Computed values

La3Al2Ge4 [C2/m] / r²SCAN / bulk elastic modulus: 71 GPa
Si, Te<sub>Si</sub>-H<sub>i</sub> pair / r²SCAN / association energy for Te<sub>Si</sub><sup>+2</sup> + H<sub>i</sub><sup>-1</sup> → (Te<sub>Si</sub>–H<sub>i</sub>)<sup>+1</sup> (> 0 is attractive): 1.91 eV
NH<sub>4</sub>Cl [#186] / r2SCAN+rVV10 shifted to the HSE06 gap / RI (long-wavelength limit): 1.40 / high-frequency dielectric constant: 1.96 / n(589 nm): 1.41 / long-wavelength birefringence: 0.004 / 589 nm birefringence: 0.004 / Abbe coefficient: 49 [measured: NH4Cl (CsCl type, Pm-3m): electronic permittivity = 2.62; NH4Cl (solid, Pm-3m): refractive index = 1.643 (single crystal, at 589.3 nm, 300 K)]
YMg<sub>2</sub>Sn<sub>2</sub> [#63] / r²SCAN / zz component of the Y electric-field-gradient tensor in its principal axis system: 0.80 ×10²¹ V/m² / quadrupole asymmetry parameter for yttrium: 0.05
Sr<sub>3</sub>CaTa<sub>2</sub>O<sub>9</sub> [#164] / r2SCAN+D3(BJ) / orientationally averaged effective hole mass (harmonic average): 1.397 m₀ / highest zone-center phonon frequency of the computed cell: 888.6 1/cm
ZrAgZn11 [C2/m] / r²SCAN / first-neighbor distance r(Zn–Zn): 2.51 angstrom / shortest Ag–Zn distance: 2.58 angstrom / shortest Zr–Zn distance: 3.05 angstrom
Sc<sub>2</sub>Ni<sub>3</sub>Ge [#194] / r²SCAN (remark: metallic, and in good metals electrons carry most of the heat) / B/G ratio: 1.93 / longitudinal wave velocity: 6.14 km/s / shear-wave speed c<sub>s</sub>: 3.40 km/s / v<sub>m</sub>: 3.79 km/s / T<sub>D</sub>: 468 K / κ<sub>L</sub>,min: 1.2 W m⁻¹ K⁻¹
SrCu<sub>2</sub>Al<sub>3</sub> [#191] / r²SCAN / enthalpy of formation: -0.32 eV atom⁻¹
ScPtZn [Cmcm], dilute Si solute / r²SCAN (remark: it replaces Zn; with a chemical potential of -0.41 eV for the replaced atom) / solution energy E<sub>sol</sub> (elemental solute reference): -0.49 eV
potassium sulfate (100) deposited on nickel phosphorus trisulfide (001) / r2SCAN+rVV10 / work per unit area to separate the interface into two free surfaces: 0.222 J m⁻² / minimum interfacial distance: 3.15 angstrom / interfacial dipole energy: -0.399 eV
KBi(SO<sub>4</sub>)Cl<sub>2</sub> [#19] / r2SCAN shifted to the HSE06 gap + spin-orbit coupling / photon energy hν at the 1 per micron onset of direct absorption: 4.41 eV / calculated absorption onset relative to the band gap: 0.10 eV / photon energy hν at the 10 per micron onset of direct absorption: 4.47 eV / coefficient of direct absorption for 589 nm light: 0.00 per μm / ideal PCE at 0.5 μm absorber thickness (direct transitions only): 0.0 %
MgNiF5 [P21/c], at 300 K / r2SCAN+U / 100 × F<sub>cubic</sub>/F<sub>harmonic</sub> at classical thermal displacements: 18 / 100 × τ<sub>4ph</sub>⁻¹/τ<sub>total</sub>⁻¹ for heat-carrying modes: 10 / tunnelling contribution as a percentage of thermal conductivity: 20
Cd<sub>4</sub>ZnSeTe<sub>4</sub> [#119] / HSE / calculated widest band gap in the vicinity of the Fermi level: 1.464 eV / calculated energy separation between the highest filled and lowest empty states: 1.464 eV
Mg<sub>5</sub>MnS<sub>6</sub> [#12] / r²SCAN / band-gap shift per unit pressure: -36.3 meV/GPa / calculated V(dE_g/dV): 2.93 eV / fractional change in magnetic moment per fractional change in volume: 0.03 / bulk modulus: 80.7 GPa
PH<sub>4</sub>Br [#129], atomically thin sheet, 2 layers / MACE-MPA-0+D3(BJ) (machine-learned potential) / cleavage energy E<sub>cl</sub>: 0.99 J m⁻²
BaSrGa2Sn2 [P4mm] / r2SCAN+SOC / cell volume per atom: 30.9 Å³ per atom
HfGa<sub>3</sub> on a Cd<sub>2</sub>SeTe(110) substrate / r2SCAN with HSE06 band edges (remark: this method failed its lab check) / electron injection barrier: -0.14 eV / hole injection barrier: 1.24 eV
MgCd<sub>2</sub>HgTe<sub>4</sub> [#10] / r²SCAN (remark: without LO-TO splitting) / ω<sub>max</sub>(Γ): 187 1/cm
RbCuMnSe<sub>2</sub> [#119] / r²SCAN / net magnetization per magnetic atom after relaxation of the spin directions: 0.00 μB
Mg<sub>8</sub>Zn<sub>2</sub>In [#12] / r²SCAN / Fermi-level DOS projected onto Zn 3d orbitals (per eV per Zn atom): 0.005 / Fermi-level DOS projected onto In 5s orbitals (per eV per In atom): 0.074 / Fermi-level DOS projected onto In 5p orbitals (per eV per In atom): 0.54
C<sub>14</sub>H<sub>2</sub>F<sub>10</sub>N<sub>2</sub>O<sub>2</sub> [#14] / r2SCAN+rVV10 / E_above_hull: 290 meV/atom / E<sub>coh</sub> per atom: 5.32 eV atom⁻¹ / volumetric mass density: 2.12 g/cm^3
IrTe2 on AlGaN2(0001) / r2SCAN with HSE06 band edges (remark: this method failed its lab check) / electron injection barrier: 1.40 eV / hole injection barrier: 2.78 eV
ordered Mg<sub>0.5</sub>Zn<sub>0.5</sub>Se [#31], Pr<sub>Zn</sub> defect / HSE (remark: 4f levels left out) / E(+1/0) - E<sub>VBM</sub>: 2.94 eV / E<sub>CBM</sub> - E(+1/0): 0.04 eV
BaCu2GeS4 [P3121], Cu on Ge's site, in the growth that favours it most / r2SCAN with HSE06 band edges / charge-state -2 formation energy (E<sub>F</sub> at the VB maximum): 3.35 eV / charge-state -3 formation energy (E<sub>F</sub> at the VB maximum): 5.62 eV